First-principles data

Task: estimate the r²SCAN result for HoPtBi [F-43m] (remark: metallic, and in good metals electrons carry most of the heat).
Answer: Pugh ratio (K/G) 2.13, longitudinal wave velocity 3.59 km/s, transverse acoustic velocity 1.93 km/s, Debye-averaged speed of sound 2.15 km/s, Debye temperature θD 220 K and amorphous limit of the lattice thermal conductivity 0.49 W/m-K

Task: estimate the r²SCAN+rVV10 result for a-Se0.77Ge0.23 (remark: a learned potential made the glass).
Answer: isochoric specific heat capacity from harmonic phonons at 100 K 0.218 J/g·K, isochoric specific heat capacity from harmonic phonons at 150 K 0.262 J/g·K, isochoric specific heat capacity from harmonic phonons at 200 K 0.284 J/g·K, isochoric specific heat capacity from harmonic phonons at 250 K 0.296 J/g·K, isochoric specific heat capacity from harmonic phonons at 300 K 0.304 J/g·K and isochoric specific heat capacity from harmonic phonons at 400 K 0.311 J/g·K

Task: estimate the r²SCAN result for Rh2NbGa [I4/mmm].
Answer: mean atoms-in-molecules (AIM) charge on Rh -0.80 e, mean atoms-in-molecules (AIM) charge on Nb 1.38 e and mean atoms-in-molecules (AIM) charge on Ga 0.22 e

Task: estimate the r²SCAN result for Pd2O2F3 [C2/c].
Answer: magnetization M 0.00 Bohr magnetons per atom

Q: What does r²SCAN give for the (110) surface of Sc2FeZnC [P4/mmm] (ending in FeZnC over 2 Sc)?
A: The work function is 4.47 eV.

Q: What does r²SCAN+rVV10 give for Y5HfSb6 [C2/m]?
A: The 400–700 nm absorption cross section per volume of a sphere in water in the small-particle limit is 13 μm²/μm³ and the 700–1350 nm absorption cross section per volume of a sphere in water in the small-particle limit is 5.1 μm²/μm³.

Task: estimate the r²SCAN result for Ag3Au12Sn [P4/mmm].
Answer: L* value 85, CIE a* 7, b* value 12 and chroma C* 14

Q: What does r²SCAN give for the Ag2CuSbTe4 (102) surface [I-42m]?
A: The surface energy γ is 0.22 J m⁻².

Q: What does r²SCAN give for Nb8V2W [C2/m]?
A: The mean atoms-in-molecules (AIM) charge on Nb is 0.07 e, the mean atoms-in-molecules (AIM) charge on V is 0.22 e and the mean atoms-in-molecules (AIM) charge on W is -1.01 e.

Task: estimate the r²SCAN result for FrAu3S2 [P-3m1].
Answer: Eg (r2SCAN, no SOC) 2.24 eV

Q: What does r²SCAN give for Pd3Zn2 [P4/mmm]?
A: The bulk resistivity times mean free path along the axis where the product is largest is 12.3 ×10⁻¹⁶ Ω m².

Q: What does r²SCAN give for the Bi2TiO5 (100) surface [Pnma] (O termination above O and Bi)?
A: The E_CBM − ESS (lowest unoccupied surface state) is 0.35 eV and the azimuthally averaged tensile surface stress is 0.0 N/m.

Task: estimate the r²SCAN result for ZnGa3ON3 [P1].
Answer: electron density-of-states effective mass 0.19 m₀, Nc at 300 K 2e+18 cm^-3, energy separation to the next conduction band 1.88 eV, effective mass (holes) 1.6 m₀, m*_DOS,h 2.5 m₀ and hole effective density of states (Nv) at 300 K 9.9e+19 cm^-3

Task: estimate the AM05 result for Ti substituting for Y (site 1 of 3) in Y6NiI10 [P-1] (1 in 12) (remark: doubtful).
Answer: calculated widest DOS gap near the Fermi level EF 0.266 eV

Q: What does r²SCAN+U give for In2CrF6 [P-1] (at 300 K)?
A: The median velocity of phonons carrying heat along the worst-conducting direction is 1.3 km/s and the median lifetime of heat-carrying phonons along the direction of lowest thermal conductivity is 3.9 ps.

Task: estimate the the study of a defect (r²SCAN+rVV10, against HSE06's band edges) result for the H_i defect in NbTeI3 [P2/c].
Answer: mid-gap defect formation energy in the most favourable chemical-potential limit 1.51 eV and defect formation energy of interstitial hydrogen in the +1 charge state for EF at the top of the valence band 1.11 eV

Task: estimate the rVV10 result for MgCd5S6 [Cm] (remark: doubtful: it includes the strain energy of another functional's geometry).
Answer: enthalpy of mixing ΔH_mix from the F-43m end members CdS and MgS 1.214 meV per atom

Q: What does r²SCAN with spin–orbit coupling give for PbTa2V2O11 [R-3m]?
A: The hole-band spin splitting is 0.00 meV, the spin-splitting parameter α of the valence band is 0.00 eV Å, the conduction band spin-splitting energy is 0.00 meV and the conduction-band spin-splitting constant α is 0.00 eV Å.

Task: estimate the r²SCAN result for La4Al3O10 [I4/mmm].
Answer: modulus of rigidity 113 GPa, E 284 GPa, ν 0.26, ρ_calc 6.68 g/cm³, bulk modulus 195 GPa and universal anisotropy factor AU 0.16

Task: estimate the LDA result for the U2Co2In (100) surface [P4/mbm] (slab thickness = 3.7 Å) (remark: doubtful: it includes the strain energy of another functional's geometry).
Answer: surface energy γ 1.98 J m⁻²

Task: estimate the r²SCAN result for ScRu [Imma].
Answer: density of electronic states at εF 0.53 per eV per atom

Task: estimate the LDA result for Cs5CuO2Te [P4/mmm].
Answer: calculated smallest direct gap 0.547 eV

Task: estimate the LDA result for a sheet of Pt3TeS4Se [R3] (1 layer) (remark: doubtful).
Answer: surface electron affinity 4.21 eV

Q: What does r²SCAN give for La2MgAu3Al4 [P-4m2]?
A: The plasma frequency ωp is 4.60 eV, the √⟨v_F²⟩ is 6.07 ×10⁵ m/s, the ρ0 × λ is 14.8 ×10⁻¹⁶ Ω m², the ħω_p,min is 3.62 eV, the plasma frequency along the direction where it is highest is 5.01 eV and the electrical resistivity times electron mean free path (ρ·λ) for transport along the best axis is 12.7 ×10⁻¹⁶ Ω m².

Task: estimate the r²SCAN result for LuCuSi [P63mc] (+3% biaxial strain in the (0001) plane) (remark: without LO-TO splitting).
Answer: highest-frequency Γ mode without LO–TO splitting 293 cm-1

Q: What does r²SCAN+rVV10 with HSE06 band edges give for the V_Be defect in MgBeSn2As4 [I-4]?
A: The charge-state transition level (+/0) referenced to the VBM is 0.38 eV, the charge-state transition level (+/0) under the CBM is 0.88 eV, the charge-state transition level (0/2-) referenced to the VBM is 0.48 eV and the charge-state transition level (0/2-) under the CBM is 0.78 eV.

Q: What does r²SCAN+SOC give for the Pb_Sn defect in Sc6AlSn [P4/mmm] (1 of 4 replaced)?
A: The near-Fermi-level density of states (DOS, window half-width ≈ 0.4 eV) is 1.434 states/eV per atom.

Q: What does r²SCAN give for Sc6Rh2Pd [Fmmm]?
A: The plasma frequency ωp is 3.53 eV, the √⟨v_F²⟩ is 4.23 ×10⁵ m/s, the ρ0 × λ is 18.6 ×10⁻¹⁶ Ω m², the ħω_p,min is 2.73 eV, the plasma frequency along the direction where it is highest is 3.93 eV and the electrical resistivity times electron mean free path (ρ·λ) for transport along the best axis is 16.1 ×10⁻¹⁶ Ω m².

Q: What does r²SCAN with spin–orbit coupling give for holes in Li4Sr3Sb4 [Immm] (remark: The undoped crystal's own electrons and holes change the coefficient by 10 μV/K or more up to 10²⁰ per cm³ at 300 K, up to 10²¹ at 600 K and up to 10²¹ at 900 K, and the second set's often at heavier doping and lower temperature too. Those values, of which some even have their sign reversed, hang on the overlap, and on giving electrons and holes the same relaxation time. r2SCAN can close a real gap. HSE06 gives these bands no gap)?
A: The largest ratio of power factor to scattering time at 300 K is 2.4 ×10¹⁰ W/(m K² s), the largest ratio of power factor to scattering time at 600 K is 4.9 ×10¹⁰ W/(m K² s) and the largest ratio of power factor to scattering time at 900 K is 5.9 ×10¹⁰ W/(m K² s).

Q: What does r²SCAN+rVV10 give for Tl2OsBr4Cl2 [C2/m]?
A: The convex hull distance ΔE_hull is 0.0 meV per atom, the cohesive energy per atom is 3.17 eV atom⁻¹, the ρ_calc is 6.54 g/cm³ and the formation energy with SOC is -0.708 eV atom⁻¹.

Task: estimate the GGA-PBEsol result for Ag2InGaBr4I4 [P1].
Answer: electron effective mass 0.43 m₀

Q: What does BLYP give for IrRhGe4 [P4/mmm] (in the IrRhSn4 lattice)?
A: The near-Fermi-level density of states (DOS, window half-width ≈ 0.2 eV) is 0.639 states/eV per atom.